Calculated properties

Within HSE06 + spin-orbit coupling, electron carriers in cesium hydrogen sulfide [I4/m] is found to have a S at carrier concentration 1e+18 cm⁻³ and T = 600 K of -548 μV K⁻¹, a S at carrier concentration 1e+19 cm⁻³ and T = 600 K of -352 μV K⁻¹, a S at carrier concentration 1e+20 cm⁻³ and T = 600 K of -175 μV K⁻¹ and a S at carrier concentration 1e+21 cm⁻³ and T = 600 K of -66 μV K⁻¹.

Electrons in NaTa3N5 [Cmcm] was studied in HSE06 + spin-orbit coupling, where its S at carrier concentration 1e+18 cm⁻³ and T = 600 K equals 8 μV K⁻¹, its S at carrier concentration 1e+19 cm⁻³ and T = 600 K equals 8 μV K⁻¹ and its S at carrier concentration 1e+21 cm⁻³ and T = 600 K equals 15 μV K⁻¹.

Electron carriers in PrKS₂ [R3̄m] was studied in HSE06, where its S at carrier concentration 1e+18 cm⁻³ and T = 600 K equals -624 μV K⁻¹, its S at carrier concentration 1e+19 cm⁻³ and T = 600 K equals -426 μV K⁻¹, its S at carrier concentration 1e+20 cm⁻³ and T = 600 K equals -234 μV K⁻¹ and its S at carrier concentration 1e+21 cm⁻³ and T = 600 K equals -82 μV K⁻¹.

Holes in Cu3VSe2S2 [Cmm2] was studied in HSE06 + spin-orbit coupling, where its S at carrier concentration 1e+18 cm⁻³ and T = 600 K equals 623 μV K⁻¹, its S at carrier concentration 1e+19 cm⁻³ and T = 600 K equals 428 μV K⁻¹, its S at carrier concentration 1e+20 cm⁻³ and T = 600 K equals 252 μV K⁻¹ and its S at carrier concentration 1e+21 cm⁻³ and T = 600 K equals 116 μV K⁻¹.